Calculated properties

[r²SCAN+rVV10] BiInS3 (Pnma): relative change in cell parameter a (%) for a relative volume change of 1% = 0.43, percent change in lattice parameter b per 1% change in volume = 0.23, Δc/c_0 in percent at a ΔV/V_0 of 1% = 0.34
[r²SCAN+rVV10] 1T-TiSe2 (P-3m1): relative change in cell parameter a (%) for a relative volume change of 1% = 0.15, Δc/c_0 in percent at a ΔV/V_0 of 1% = 0.70
[r2SCAN meta-GGA] YCuS2 (Pnma): relative change in cell parameter a (%) for a relative volume change of 1% = 0.40, percent change in lattice parameter b per 1% change in volume = 0.34, Δc/c_0 in percent at a ΔV/V_0 of 1% = 0.26
[r2SCAN meta-GGA] ZnTiN2 (Pna21): relative change in cell parameter a (%) for a relative volume change of 1% = 0.29, percent change in lattice parameter b per 1% change in volume = 0.30, Δc/c_0 in percent at a ΔV/V_0 of 1% = 0.40
[r2SCAN meta-GGA] Sr2P2O7 (No. 62): relative change in cell parameter a (%) for a relative volume change of 1% = 0.28, percent change in lattice parameter b per 1% change in volume = 0.38, Δc/c_0 in percent at a ΔV/V_0 of 1% = 0.34
[r2SCAN meta-GGA] CuSO4 (Pnma): relative change in cell parameter a (%) for a relative volume change of 1% = 0.05, percent change in lattice parameter b per 1% change in volume = 0.43, Δc/c_0 in percent at a ΔV/V_0 of 1% = 0.52
[r2SCAN meta-GGA] Hf2Zn intermetallic (No. 139): relative change in cell parameter a (%) for a relative volume change of 1% = 0.33, Δc/c_0 in percent at a ΔV/V_0 of 1% = 0.34
[r²SCAN+rVV10] In4CdP4S (No. 160): relative change in cell parameter a (%) for a relative volume change of 1% = 0.33, Δc/c_0 in percent at a ΔV/V_0 of 1% = 0.33
[r2SCAN meta-GGA] ABW-type AlCsSiO4: relative change in cell parameter a (%) for a relative volume change of 1% = 0.74, percent change in lattice parameter b per 1% change in volume = 0.13, Δc/c_0 in percent at a ΔV/V_0 of 1% = 0.13
[r2SCAN meta-GGA] MoSi2-type CuZr2: relative change in cell parameter a (%) for a relative volume change of 1% = 0.33, Δc/c_0 in percent at a ΔV/V_0 of 1% = 0.35
[r2SCAN meta-GGA] barium gold germanide BaAu3Ge (No. 129): relative change in cell parameter a (%) for a relative volume change of 1% = 0.43, Δc/c_0 in percent at a ΔV/V_0 of 1% = 0.13
[r2SCAN meta-GGA] cerium manganese nitride Ce2MnN3 (No. 71): relative change in cell parameter a (%) for a relative volume change of 1% = 0.47, percent change in lattice parameter b per 1% change in volume = 0.28, Δc/c_0 in percent at a ΔV/V_0 of 1% = 0.25